DFT results

| Crystal | Space group | Case | Method | Result | experimental value |
|---|---|---|---|---|---|
| SrRuP | P213 | - | DFT (PBE) | volume per atom 22 Å^3/atom | - |
| KBaAl4Si4 | P4/mmm | - | r2SCAN meta-GGA | B0 37 GPa | - |
| ZrSnS3 | Pnma | gap: HSE06, wavelength: 589, thickness: 500 | r²SCAN+rVV10 | computed Kane energy EP of the lowest direct interband transition 0.07 eV | - |
| CuO | C2/c | - | r2SCAN meta-GGA | largest atomic magnetic moment 0.57 μ_B; μ_0M_s 0.00 T; lowest energy among non-FM spin configurations, referenced to FM -75 meV per magnetic atom | CuO (monoclinic, C2/c): ordered moment = 0.6 μB (for Cu) |